First-principles data

SnS (space group Cmc21, no. 36) / r2SCAN+rVV10 / ΔE_hull 7 meV/atom / cohesive energy 3.79 eV/atom / mass density 5.07 g/cm^3 / formation energy with SOC -0.505 eV/atom [measured: SnS (Pnma): cohesive energy = 682 kJ/mol (heats of formation), formation enthalpy = -100 kJ/mol, or -0.5182 eV/atom (298 K); SnS (herzenbergite, Pnma): density = 5.22 g/cm³]
Rb2Ba3US6 (space group C2/m, no. 12) / r2SCAN+rVV10 / ΔE_hull 53 meV/atom / cohesive energy 4.76 eV/atom / mass density 4.52 g/cm^3 / formation energy with SOC -2.024 eV/atom
K2TlVCl6 (space group P-1, no. 2) / r2SCAN+U+rVV10 / ΔE_hull 43 meV/atom / mass density 3.18 g/cm^3 / formation energy with SOC -1.707 eV/atom
SrPuO2(SeO3)2 (space group P-1) / r²SCAN / ΔE_hull 32 meV/atom / cohesive energy 4.73 eV/atom / mass density 5.16 g/cm^3 / formation energy with SOC -2.015 eV/atom
Ba4SrSn5O15 (space group R-3m) / r²SCAN / ΔE_hull 8 meV/atom / cohesive energy 5.21 eV/atom / mass density 7.00 g/cm^3 / formation energy with SOC -2.453 eV/atom
Sr2IrO5 (space group Pnma, no. 62) / r²SCAN / ΔE_hull 2 meV/atom / cohesive energy 5.18 eV/atom / mass density 6.87 g/cm^3 / formation energy with SOC -2.075 eV/atom
Tl2CeU3O12 (space group R-3m) / r²SCAN / ΔE_hull 72 meV/atom / cohesive energy 6.16 eV/atom / mass density 6.67 g/cm^3 / formation energy with SOC -2.921 eV/atom
FrBe2(BO3)F2 (space group R32, no. 155) / r²SCAN / ΔE_hull 0.0 meV/atom / mass density 4.43 g/cm^3 / formation energy with SOC -3.019 eV/atom
Na3Mg2CoO6 (space group C2/m, no. 12) / r2SCAN+U / ΔE_hull 37 meV/atom / mass density 3.70 g/cm^3
Rb2KHg2Cl7 (space group I4/mmm) / r2SCAN+rVV10 / ΔE_hull 47 meV/atom / cohesive energy 2.67 eV/atom / mass density 3.95 g/cm^3 / formation energy with SOC -1.558 eV/atom
SrCa2Bi2 (space group P-3m1) / r2SCAN+rVV10 / ΔE_hull 0.0 meV/atom / cohesive energy 3.38 eV/atom / mass density 5.18 g/cm^3 / formation energy with SOC -1.065 eV/atom
Rb2Th(AsO4)2 (space group P21/c, no. 14) / r²SCAN / ΔE_hull 0.0 meV/atom / cohesive energy 5.07 eV/atom / mass density 5.42 g/cm^3 / formation energy with SOC -2.305 eV/atom